First-principles data

crystal  symmetry  system  method  remark  result
Ca3Zn2S5  P3m1  -  r2SCAN  -  formation energy from the elements -1.76 eV per atom
Ni5SnS  P4/mmm  -  r2SCAN  -  elastic constant C11 256 GPa; elastic constant C12 157 GPa; elastic constant C13 134 GPa; elastic constant C33 264 GPa; elastic constant C44 59.3 GPa
NaLiSrSiO4  I-4  -3% isotropic strain within the (001) plane  r2SCAN  -  softest optical mode frequency at q = 0 (negative if unstable) 138.7 cm^-1; direction-averaged optical dielectric constant 2.807; directionally averaged long-wavelength refractive index 1.675; linear birefringence (e-ray index minus o-ray index) 0.015
ZnCoCr4O8  F-43m  -  r²SCAN+U and HSE06  -  maximum TSM electromechanical coupling k² 0.0 %; largest thin-film piezoelectric coefficient e31,f 0.02 C/m²; max. energy harvesting FoM 0.01 GPa
CrGeO4  P-42_1m  lattice parameters set to MoGeO4 values  HSE06  -  maximum local spin moment 2.217 Bohr magnetons
TaRu3  I4/mmm  -  r2SCAN  -  Fermi-level density of states 0.98 per eV per atom
Sr5Nb4O15  P-3c1  -  r2SCAN  -  Fröhlich α (electrons) 4.33; polaron binding energy E_pol (electron) 292 meV; mean polar LO phonon energy 64 meV
Zr2MoAu  Fm-3m  lattice parameters set to Ti2MoAu values  HSE06  without LO-TO splitting  ω_max(Γ) 244 cm^-1
La2Zn3P4  P21/m  -  r²SCAN+rVV10  -  formation energy from the elements -0.97 eV per atom
La2CoPdO6  P2_1/c  -  r²SCAN+U  -  calculated direct gap Eg^dir 1.46 eV
ZnGaSbTe  Pmc2_1  -  r2SCAN  -  magnetic moment per atom 0.00 μB/atom
ZrNb5  Cmmm  (010) surface, ending in ZrNb over 2 Nb  r2SCAN  -  work function 3.40 eV
Ca3Mg5F16  C2/c  (711) surface  r²SCAN+rVV10  -  surface energy σ 0.74 J/m2
RbNa2UBr6  R3  -  r²SCAN+U  -  valence-band separation Ev1 − Ev2 within the VBM spin channel 0.00 eV; energy separation between the spin-up and spin-down valence-band maxima 2.38 eV
Cs5InCl6  C2/m  -  r²SCAN+rVV10  -  band center ε_3p − E_VBM of occupied Cl states -1.70 eV
ZrNiAs2  P4/nmm  -  r2SCAN  -  Zr 4d projected DOS at the Fermi level (states/eV per Zr atom) 0.33; Ni 3d projected DOS at the Fermi level (states/eV per Ni atom) 0.41; As 4s projected DOS at the Fermi level (states/eV per As atom) 0.028; As 4p projected DOS at the Fermi level (states/eV per As atom) 0.20
V6CoIr5  C2/m  -  r2SCAN  -  plasma energy 2.93 eV; root mean square (RMS) electron velocity on the Fermi surface 2.95 ×10⁵ m/s; figure of merit ρ0λ 18.4 ×10⁻¹⁶ Ω m²; lowest free-carrier plasma energy 1.92 eV; highest plasma frequency ωp in any direction 3.93 eV; ρλ product along the best axis 10.2 ×10⁻¹⁶ Ω m²
PbSnTeSe  P4/nmm  -  r²SCAN+rVV10  -  crystal density 7.26 g/cm^3; cohesive energy 3.38 eV per atom
Bi4Ge0.7Sn0.3Te7  P-3m1  random alloy  r²SCAN+rVV10  -  mean atomic volume 33.8 Å3/atom
ZrTaW8  P-1  -  r2SCAN  -  formation energy from the elements 0.02 eV per atom
Sc2Cu2Sn  P4/mbm  -  r2SCAN  metallic, and in good metals electrons carry most of the heat  Pugh's ductility index (B/G) 1.78; vl 5.21 km/s; transverse wave speed cT 2.95 km/s; average elastic wave velocity vm 3.28 km/s; T_Debye 374 K; minimum lattice contribution to the thermal conductivity 0.91 W m⁻¹ K⁻¹
Mg2HgZnS4  Cm  -  r2SCAN  -  average electron effective mass 0.19 m0
PtTiS4  C2/m  -  r²SCAN+rVV10  -  elastic constant C46 -14.8 GPa
IrPd3Pt12  P4/mmm  -  r2SCAN  -  imaginary part of the interband dielectric function at 0.5 eV 188; imaginary part of the interband dielectric function at 0.75 eV 81; imaginary part of the interband dielectric function at 1 eV 53; imaginary part of the interband dielectric function at 1.25 eV 40; imaginary part of the interband dielectric function at 1.5 eV 31; imaginary part of the interband dielectric function at 2 eV 21